{"formula": "cubic tin(IV) hydride", "sg": "No. 217", "xc": "MACE-MPA-0+D3(BJ) (machine-learned potential)", "heat of formation [eV/atom]": 0.2}
{"formula": "tetragonal FNa5O16Pr4Si4", "sg": "No. 82", "case": "point defect Zr_Pr", "xc": "r²SCAN with HSE06 band edges", "remark": "further charges may be stable; 4f levels left out", "trap level E_t − E_v (0/+) [eV]": 5.31, "trap depth E_c − E_t (0/+) [eV]": 0.93}
{"formula": "monoclinic Ag3BaMg9", "sg": "No. 12", "xc": "DFT (r2SCAN)", "unscreened Drude plasma frequency ħω_p [eV]": 4.39, "lowest bare plasma energy over all polarisations [eV]": 4.08, "position of the lowest plasmon resonance [eV]": 9.49, "localised surface plasmon Q factor (−ε_1/ε_2) for 633 nm light": 1.1, "solar absorptance of an opaque sample [%]": 22, "T_vis of a 10 nm film [%]": 27}
{"formula": "orthorhombic Al2MoTi", "sg": "No. 44", "xc": "r²SCAN+SOC", "average volume per atom [Å3/atom]": 16}
{"formula": "hexagonal Al3Cu3Ni2", "sg": "No. 189", "xc": "DFT (r2SCAN)", "imaginary dielectric function ε_2 (interband only) at 0.5 eV": 32, "imaginary dielectric function ε_2 (interband only) at 0.75 eV": 20, "imaginary dielectric function ε_2 (interband only) at 1 eV": 25, "imaginary dielectric function ε_2 (interband only) at 1.25 eV": 21, "imaginary dielectric function ε_2 (interband only) at 1.5 eV": 26, "imaginary dielectric function ε_2 (interband only) at 2 eV": 22}
{"formula": "monoclinic ordered AlSb0.25P0.75", "sg": "No. 4", "case": "on the lattice of Al4SbAs3", "xc": "hybrid DFT (HSE06)", "average nearest-neighbor distance [Å]": 2.409, "mean distance between the phosphorus site and the 4 closest atoms [Å]": 2.483}
{"formula": "Sr2YAlTe5", "sg": "Cmc21", "case": "Sr on Y's site, in the growth that favours it most", "xc": "r²SCAN+rVV10 with HSE06 band edges", "remark": "further charges may be stable", "defect formation enthalpy with the Fermi energy at midgap [eV]": 0.51}
{"formula": "ScAlB4", "sg": "Cmmm", "xc": "DFT (r2SCAN)", "remark": "metallic, and in good metals electrons carry most of the heat", "bulk/shear modulus ratio": 1.23, "speed of longitudinal sound waves [km s⁻¹]": 10.8, "sound velocity v_T (shear mode) [km s⁻¹]": 6.75, "Debye velocity [km s⁻¹]": 7.44, "Debye characteristic temperature [K]": 1052, "amorphous limit of the lattice thermal conductivity [W/mK]": 3.1}
{"formula": "MgTa2O6", "sg": "Pbcn", "case": "interstitial O", "xc": "hybrid DFT (HSE06)", "trap level E_t − E_v (0/+) [eV]": 1.49, "trap depth E_c − E_t (0/+) [eV]": 4.27, "trap level E_t − E_v (2-/0) [eV]": 3.21, "trap depth E_c − E_t (2-/0) [eV]": 2.55}
{"formula": "tetragonal Ni6SbSe2", "sg": "No. 107", "xc": "DFT (r2SCAN)", "N(E_F) [per eV per atom]": 0.60}
{"formula": "tetragonal Fe4Hf5Rh", "sg": "No. 123", "xc": "DFT (r2SCAN)", "maximum spin moment within an atomic sphere [μ_B]": 1.20}
{"formula": "rhombohedral GeNSc2", "sg": "No. 166", "xc": "DFT (r2SCAN)", "B_0 [GPa]": 130}
{"formula": "orthorhombic Ag2F5Rh", "sg": "No. 63", "xc": "DFT (r2SCAN)", "wavenumber of the most intense infrared band [cm^-1]": 489, "maximum IR mode intensity [km/mol]": 579, "ΣI_IR [km/mol]": 1733, "highest polar LO phonon frequency [cm^-1]": 565}
{"formula": "orthorhombic IrPtSi2", "sg": "No. 26", "xc": "DFT (r2SCAN)", "remark": "metallic, and in good metals electrons carry most of the heat", "carrier thermal conductivity at room temperature according to the Wiedemann–Franz law [W/mK]": 32, "bulk/shear modulus ratio": 2.02, "speed of longitudinal sound waves [km s⁻¹]": 5.30, "sound velocity v_T (shear mode) [km s⁻¹]": 2.90, "Debye velocity [km s⁻¹]": 3.23, "Debye characteristic temperature [K]": 393, "amorphous limit of the lattice thermal conductivity [W/mK]": 1.0}
{"formula": "hexagonal Hf3NSi3Ta2 (21-32) surface", "sg": "No. 193", "xc": "DFT (r2SCAN)", "γ_surf [J/m²]": 2.5}
{"formula": "tetragonal gadolinium copper oxide", "sg": "No. 139", "xc": "PBE+D3", "remark": "in its own antiferromagnetic order", "magnetization M [μB per atom]": 0.0}